BaLaAuSeS2 (Cmcm), hole carriers by r²SCAN + SOC → largest ratio of power factor to scattering time at 300 K 8.4 ×10¹⁰ W/(m K² s), largest ratio of power factor to scattering time at 600 K 18 ×10¹⁰ W/(m K² s), largest ratio of power factor to scattering time at 900 K 26 ×10¹⁰ W/(m K² s)
wurtzite ZnPo by r²SCAN+rVV10 → electron effective mass 0.02 m_0
Mn3Sb (P6_3/mmc) by r2SCAN → largest atomic magnetic moment 3.79 μB, μ_0M 0.00 T, modulus of the electron spin polarization P(E_F) 0.00 %, energy change from FM to the most stable non-FM ordering -25 meV per magnetic atom
Ba2YZrO6 (Fm-3m) by r2SCAN → Bader partial charge averaged over Ba sites 1.59 e, Bader partial charge averaged over Y sites 2.20 e, Bader partial charge averaged over Zr sites 2.64 e, Bader partial charge averaged over O sites -1.34 e
LiBaVF6 (C2) by r²SCAN+U → Curie temperature 0.32 K, magnetic ordering temperature in the mean-field approximation 0.40 K, Weiss temperature 0.40 K, magnon band width 0.17 meV, magnon stiffness 0.64 meV Å², A_ex 0.00 pJ/m
V5Pd4Pt (P4/mmm) by r2SCAN → bulk resistivity times mean free path along the axis where the product is largest 10.3 ×10⁻¹⁶ Ω m²
PtP2S6 (C2), substitutional nitrogen impurity at the sulfur site (NS), growth environment most conducive to this defect, lattice site 4c (0.24, -0.0, 0.76) by r²SCAN+rVV10 with HSE06 band edges (remark: further charges may be stable) → defect formation energy ΔH_D,q (q = 0, E_F = E_V) 3.40 eV, defect formation energy ΔH_D,q (q = -1, E_F = E_V) 4.41 eV
KLaP4O12 (P21), at 300 K by r2SCAN → lattice thermal conductivity along the b axis within a single 100 nm grain 0.67 W/m-K
LaNiO6I (P312) by r2SCAN (remark: doubtful) → hole conductivity effective mass (directional harmonic mean) 3.955 m_0
Ra2YbNbO6 (Fm-3m) by r2SCAN → electron DOS effective mass 7.6 m_0, conduction band effective density of states N_c at 300 K 5.3e+20 cm⁻³, separation between the lowest conduction band and the next one of the same spin 2.30 eV, ΔE from CBM to opposite-spin CBM 2.26 eV, effective mass of holes 2.8 m_0, m*_DOS,h 3.0 m_0
Be2Al2O5 (Cm) by DD-r²SCANH → DD-r²SCANH E_g(min. direct) − E_g(fundamental) 0.10 eV
ZrPdAuGa (F-43m) by r2SCAN → wavelength of the dip in R(λ) 400 nm, reflectance R(λ_dip) 39 %
P6/mmm TiB2(0001) on P212121 GeF2(101) by r²SCAN+rVV10 (remark: this method failed a lab check: work of separation) → ideal work of separation (W_sep) 3.81 J/m2
Ba2CaB6O12 (R-3) by r2SCAN → strongest IR peak position 1416 cm^-1, integrated intensity of the strongest infrared absorption band 6625 km/mol, total infrared absorption intensity 16346 km/mol, frequency of the highest polar LO mode 1525 cm^-1
BeCdSi2P4 (I-4), substitutional oxygen impurity at the phosphorus site (OP) by r²SCAN with HSE06 band edges (remark: further charges may be stable) → ZPL energy for hole capture by the -1 charge state 1.10 eV, Franck–Condon shift for hole capture at charge -1 0.55 eV, mean phonon energy ħω for hole capture at q = -1 27 meV, Huang–Rhys factor (lower bound) for hole capture in the -1 charge state 20.1, classical activation barrier to radiationless hole capture at a centre of charge -1 0.14 eV, luminescence band maximum for radiative capture of a hole by the defect with charge -1 0.56 eV
In2GaF5 (I4mm), uniaxially strained by +2% along [110] by GW (G0W0 from r²SCAN) → calculated direct band gap 4.986 eV
Sr2Ir3CuAs4 (P-4m2) by r2SCAN → total DOS at the Fermi energy calculated with SOC 0.52 per eV per atom
LiRh2Zn3 (Cmmm) by r2SCAN → bare Drude plasma energy 4.79 eV, minimum Drude plasma frequency over polarization directions 4.43 eV, lowest plasmon excitation energy 13.79 eV, Q_LSP (−ε′/ε″) at 633 nm 0.26, α_s (opaque sample) 43 %, T_lum (film thickness 10 nm) 30 %
Hf3N2 (P-3m1) by r2SCAN → Fermi-level DOS projected onto Hf 5d orbitals (per eV per Hf atom) 0.71, Fermi-level DOS projected onto N 2p orbitals (per eV per N atom) 0.094
V2Ni6Pt (C2/m) by r2SCAN → R at λ = 450 nm 71 %, R at λ = 550 nm 71 %, R at λ = 633 nm 70 %, R at λ = 650 nm 70 %
ordered RhIn0.2Al0.8 (P4/mmm) by MACE-MPA-0 (machine-learned potential) → volume per atom 14.2 A^3/atom
hafnon (HfSiO4), lanthanum–fluorine defect pair (LaHf–FO) by HSE06 → metastable acceptor ionization energy (0/-1) 6.52 eV, metastable acceptor level (0/-1) below E_c 0.72 eV
SrCu2GeS3Se (P1) by MS0 → volume per atom 22.1 A^3/atom
Y3SI7 (P3m1) by r²SCAN+rVV10 → electric field gradient (EFG) V_zz at yttrium nuclei -2.17 ×10²¹ V/m², EFG asymmetry (Y) 0.22, electric field gradient (EFG) V_zz at sulfur nuclei -0.023 ×10²¹ V/m², EFG asymmetry (S) 0.00, modulus of the sulfur nuclear quadrupole coupling e²Qq/h 0.039 MHz, highest zero-field quadrupole resonance frequency of the S nuclei 0.020 MHz